Simulation summary

non-crystalline Si0.64Mg0.27Ca0.09OxNy (N/(N+O) = 0.23) was studied in r²SCAN+rVV10 (remark: a learned potential made the glass), where its density ρ equals 2.78 g/cm^3.

CoCuSi4 (space group No. 166) (spin-orbit: if heavy) was studied in r²SCAN with the coupling to phonons, where its linear specific heat coefficient γel (r2SCAN, incl. any SOC correction) equals 5.25 mJ/(mol K²).

Within DFT (r2SCAN), WRu2Pt (space group P4/mmm) is found to have an imaginary part of the interband dielectric function at 0.5 eV of 32, an imaginary part of the interband dielectric function at 0.75 eV of 44, an imaginary part of the interband dielectric function at 1 eV of 61, an imaginary part of the interband dielectric function at 1.25 eV of 74, an imaginary part of the interband dielectric function at 1.5 eV of 55 and an imaginary part of the interband dielectric function at 2 eV of 48.

SrPd4Cu2Ga (space group No. 166) was studied in DFT (r2SCAN), where its average Bader volume of Sr equals 19.0 Å3, its average Bader volume of Pd equals 19.7 Å3, its average Bader volume of Cu equals 14.2 Å3 and its average Bader volume of Ga equals 11.2 Å3.

Within HSE06 + spin-orbit coupling, holes in Zn2PN3 (space group Cmc21) is found to have a Seebeck coefficient (1e+18 cm⁻³ doping, 600 K) of 702 uV/K, a Seebeck coefficient (1e+19 cm⁻³ doping, 600 K) of 505 uV/K, a Seebeck coefficient (1e+20 cm⁻³ doping, 600 K) of 314 uV/K and a Seebeck coefficient (1e+21 cm⁻³ doping, 600 K) of 158 uV/K.

Within r²SCAN+rVV10 with HSE06 band edges, S substituting for N in C6H5Cu2N5 (space group No. 14) (4e site (0.29, 0.06, 0.78), in equilibrium with the decomposition products of the host) (remark: further charges may be stable) is found to have a ΔEf(q = 0) with the Fermi energy at the VBM of 2.37 eV.

Within DFT (r2SCAN), Ti2Mn2CoIrSi2 (space group No. 115) is found to have a B/G ratio of 1.70, a longitudinal wave speed cL of 7.09 km/s, a shear wave velocity of 4.07 km/s, a Debye velocity of 4.52 km/s, a TD of 586 K and a lower limit of lattice thermal conductivity of 1.6 W/(m·K).

TlNO2 (space group No. 152) was studied in DFT (r2SCAN), where its longitudinal piezoelectric e constant maximised over direction equals 0.14 C m⁻², its highest longitudinal piezoelectric charge constant d equals 6.9 pC/N, its highest shear-mode piezoelectric charge coefficient equals 14.7 pC/N, its unsigned hydrostatic piezo coefficient dh equals 0.0 pC/N, its largest longitudinal piezoelectric voltage constant equals 40.6 mV m/N and its largest squared thickness coupling factor equals 0.3 %.

Within r²SCAN+rVV10, ZrS4Cl6 (space group No. 2) is found to have a formation enthalpy of -1.08 eV atom⁻¹.

Nb2Se (space group No. 12) was studied in DFT (r2SCAN), where its maximum phonon wavenumber equals 259 cm⁻¹, its arithmetic mean of the phonon frequencies equals 172 cm⁻¹, its Debye temperature from the first moment of the phonon density of states equals 330 K, its largest phonon band gap equals 0 cm⁻¹, its zero-point vibrational energy equals 32.0 meV atom⁻¹ and its isochoric specific heat capacity (298 K) equals 0.266 J/g·K.

Within DFT (PBEsol), YScO3 (space group No. 74) (at a pressure of 10 GPa) (remark: without LO-TO splitting) is found to have a highest-frequency Γ mode without LO–TO splitting of 752 cm⁻¹.

Rh3PdPt12 (space group P4/mmm) was studied in r²SCAN + spin-orbit coupling, where its MAE density equals -1.17 MJ/m³, its E_MCA equals -0.59 meV per magnetic atom and its spin-only magnetisation equals 0.34 T.

Within DFT (PBEsol), SrTiSb (space group No. 139) (+1% isotropic strain within the (110) plane) is found to have a frequency of the lowest Γ-point optical mode (negative values denote imaginary frequencies) of 79.41 cm⁻¹.

Within r²SCAN+rVV10 shifted to the HSE06 gap, NpTe2Br2 (space group No. 12) is found to have a long-wavelength limit of the optical refractive index n∞ of 3.16, an ε∞ of 9.95, a real part of the complex refractive index at 589 nm of 2.60, an optical birefringence (λ → ∞) of 0.884, a Δn at 589 nm of 2.241 and a direct absorption edge (α = 1 μm⁻¹) of 0.94 eV.

Within DFT (r2SCAN), ThSiSe (space group I4/mmm) (+4.5% shear strain between [110] and [001]) is found to have an electronic DOS in a window of about ±0.2 eV centered on the Fermi energy of 0.111 states/eV per atom, an elastic strain energy of 9.108 meV atom⁻¹ and a τ of 2.738 GPa.

Within DFT (r2SCAN), VFe4Rh (space group No. 65) is found to have a nearest-neighbour Fe–Fe distance of 2.49 Å, a nearest-neighbour bond length d(Fe–Rh) of 2.56 Å and a nearest-neighbour bond length d(V–Fe) of 2.57 Å.